- orthorhombic Mn8Si (Fmm2): r²SCAN net magnetic moment 5.3 μB/formula unit